RaPo (Fm-3m)
functional: r2SCAN
Debye velocity vD: 1.55 km s⁻¹
highest acoustic velocity v_max over all propagation directions: 2.95 km s⁻¹
slowest speed of sound in any crystal direction: 1.15 km s⁻¹
longitudinal acoustic impedance of the polycrystalline aggregate: 18.0 MRayl
amorphous limit of the lattice thermal conductivity at 300 K from the Cahill model: 0.22 W/(m K)